{"compound": "Cu1 La2 Ni1 Si4", "space_group": "Amm2, #38", "method": "r2SCAN meta-GGA", "shear modulus μ [GPa]": 69.1, "Young's modulus (Y) [GPa]": 171, "negative ratio of transverse to axial strain": 0.23, "density ρ [g/cm^3]": 5.80, "bulk modulus [GPa]": 107, "Ranganathan–Ostoja-Starzewski anisotropy index": 0.24}
{"compound": "Co (0001)–MgTiO3 (0001) interface", "method": "r2SCAN+rVV10", "remark": "this method failed a lab check: a work of adhesion's change between two substrates", "work of separation [J/m^2]": 0.85, "work of adhesion (limited to the metal's work of cohesion) [J/m^2]": 0.85, "contact angle [deg]": 132}